Computed values

Calculations on LaIn5 (space group Immm, No. 71) (gap: HSE06, wavelength: 248, period: 100, width: 30, height: 150) with an index that was given by hand (remark: with an index that was given by hand) yield a wire-grid polarizer extinction ratio at 248 nm of 16.1 dB, a transmission of the wire grid at 248 nm of 43 %, a thin-film refractive index (n) at λ = 248 nm of 1.03 and a 248 nm k value of the film of 2.09.